| formula | theory | remark | ε∞ | static dielectric constant |
|---|---|---|---|---|
| Si₀.₇₃Ba₀.₁₇Ge₀.₁O₁.₈₃ glass | r²SCAN+rVV10 | a learned potential made the glass | 2.41 | 6.80 |
| amorphous La78Ta14Zr8 oxide | r²SCAN+rVV10 | a learned potential made the glass | 4.26 | 24.7 |